Computed values

MgLaY [I4mm, tetragonal] by GGA-PBEsol => unit cell volume 709.3 Å³, number of atoms in the cell 24
diplatinum silicide (Pt₂Si) [I4/mmm, tetragonal] by r2SCAN+SOC => cell volume (Z = 2) 92.45 Å³
V₉Ir [C2/m, monoclinic] by PET-OMat-S (machine-learned potential) => unit-cell volume 268.7 Å³, number of atoms in the cell 20
stannous sulfate (SnSO₄) [Pnma, orthorhombic] by r²SCAN => cell volume V (24 atoms) 356.2 Å³
Ti₂O₃(TeO₃) [P31m, trigonal] by r²SCAN => unit cell volume (9 atoms) 113.9 Å³
LaAgSb [I4₁md, tetragonal] by r²SCAN => cell volume V 332.1 Å³, number of formula units Z 4
BaMg₂AsSb [P3m1, trigonal] by vdW-DF => volume of the unit cell 157.1 Å³, number of formula units Z 1, volume per atom 31.41 Å³
chalcopyrite cadmium germanium arsenide by MACE-MPA-0 (machine-learned potential) => cell volume V 421.3 Å³, number of formula units Z 4
ZnAl₂P₄H₄ [I-4, tetragonal] by HSEsol => cell volume 358.6 Å³, number of formula units Z 2
KNdGeS₄ [P2₁, monoclinic] by HSEsol => volume of the unit cell 362.2 Å³, number of formula units Z 2
Re2Al [I4/mmm] by optB88-vdW => conventional cell volume (Z = 2) 86.82 Å³, volume per atom 14.47 Å³
ScIrFeB₂ [I-4m2, tetragonal] by r²SCAN => unit cell volume (Z = 2) 114.6 Å³
CsCl-type LaIn by r2SCAN+rVV10 => volume of the conventional unit cell (2 atoms) 61.11 Å³
Ni₂AgIn₂ [P4/mbm, tetragonal] by r²SCAN => volume of the conventional unit cell 159.6 Å³, number of formula units Z 2, volume per atom 15.96 Å³
YSc₂Ru₃ [P4/mmm, tetragonal] by r²SCAN => unit cell volume (Z = 1) 103.9 Å³
Li4Sc2O5 [Cmmm] by r²SCAN => unit cell volume 224.8 Å³, number of formula units Z 2, volume per atom 10.22 Å³
LiB₆N₄ [P-3, trigonal] by r²SCAN => volume of the unit cell 675.2 Å³, number of atoms in the cell 66
calcium disulfide (CaS₂) [Pna2₁, orthorhombic] by vdW-DF-C09 => cell volume V 263.2 Å³, number of formula units Z 4, volume per atom 21.94 Å³
bismuth (Bi) [C2, monoclinic] by r2SCAN+rVV10 => unit cell volume (22 atoms) 777.0 Å³, volume per atom 35.32 Å³
magnesium pyrosulfate (MgS₂O₇) [P-1, triclinic] by GGA-PBEsol => volume of the unit cell 272.5 Å³, number of formula units Z 2
Sc₅Zn₂Sb [I4/mcm, tetragonal] by r2SCAN+rVV10 => volume of the conventional unit cell (32 atoms) 670.4 Å³
demicheleite-(I) (BiSI) [Pnma] by r2SCAN+D4 => cell volume 377.4 Å³, number of atoms in the cell 12
SiCO₄ [P1, triclinic] by HSE => volume of the conventional unit cell (12 atoms) 143.0 Å³
lead tetrafluoride (PbF₄) [C2/c, monoclinic] by rVV10 (remark: doubtful: two programs disagree under rVV10) => volume of the conventional unit cell (Z = 4) 257.3 Å³, volume per atom 12.87 Å³